DFT results

| formula | symmetry | functional | result |
|---|---|---|---|
| Ba4YAsO8 | #65 | GGA-PBEsol | volume of the conventional unit cell (28 atoms) 443.5 Å³; volume per atom 15.84 Å³ |
| MgHg2ZnTe4 | #156 | HSE | volume of the conventional unit cell 267.1 Å³; number of formula units Z 1 |
| FePd6Ni | #123 | EAM (force field) | volume of the conventional unit cell 112.1 Å³; number of atoms in the cell 8 |
| La36W5TeO72 | P-1 | r²SCAN | volume of the conventional unit cell 1831 Å³; number of atoms in the cell 114 |